Computed values

compound, space group, theory, remark, result
Cd2HgSe3, "Cc, monoclinic", r²SCAN+rVV10 and r²SCAN, signs depend on the cell's orientation, piezoelectric modulus e11 0.21 C/m²; piezoelectric modulus e12 -0.22 C/m²; piezoelectric modulus e13 0.01 C/m²; piezoelectric modulus e15 0.15 C/m²; piezoelectric modulus e24 0.15 C/m²; piezoelectric modulus e26 -0.20 C/m²
Ag2BeSiS4, I-4, r²SCAN, signs depend on the cell's orientation, piezoelectric modulus e14 0.32 C/m²; piezoelectric modulus e15 -0.01 C/m²; piezoelectric modulus e31 0.03 C/m²; piezoelectric modulus e36 0.07 C/m²
BiAs2S4, "P1, triclinic", r²SCAN+rVV10 and r²SCAN, signs depend on the cell's orientation, piezoelectric modulus e21 -0.09 C/m²; piezoelectric modulus e22 -0.58 C/m²; piezoelectric modulus e23 0.15 C/m²; piezoelectric modulus e24 -0.37 C/m²; piezoelectric modulus e25 0.04 C/m²; piezoelectric modulus e26 0.07 C/m²
SrInBF6, "P1, triclinic", r²SCAN+rVV10 and r²SCAN, signs depend on the cell's orientation, piezoelectric modulus e31 0.06 C/m²; piezoelectric modulus e32 0.28 C/m²; piezoelectric modulus e33 0.20 C/m²; piezoelectric modulus e34 0.08 C/m²; piezoelectric modulus e35 -0.08 C/m²; piezoelectric modulus e36 -0.16 C/m²
WZn2SrN4, "I-42m, tetragonal", r²SCAN, signs depend on the cell's orientation, piezoelectric modulus e14 -0.24 C/m²; piezoelectric modulus e36 -0.38 C/m²
Cu2MgSiSe2S2, Fmm2, r²SCAN, signs depend on the cell's orientation, piezoelectric modulus e15 -0.06 C/m²; piezoelectric modulus e24 0.20 C/m²; piezoelectric modulus e31 -0.20 C/m²; piezoelectric modulus e32 0.30 C/m²; piezoelectric modulus e33 0.20 C/m²
Ta2AgLaO7, "I-4m2, tetragonal", r²SCAN, signs depend on the cell's orientation, piezoelectric modulus e15 0.53 C/m²; piezoelectric modulus e31 0.18 C/m²
Y3LuO6, "C2, monoclinic", r²SCAN, signs depend on the cell's orientation, piezoelectric modulus e34 0.04 C/m²; piezoelectric modulus e36 0.00 C/m²